First-principles data

Task: estimate the OFR2 result for V3Ta2MoC6 (P4mm, no. 99).
Answer: volume of the conventional unit cell 120.3 Å³, number of formula units Z 1 and volume per atom 10.03 Å³

Task: estimate the MACE-MPA-0 (machine-learned potential) result for Hg2As3Br (C2/c, no. 15).
Answer: volume of the conventional unit cell (Z = 4) 663.8 Å³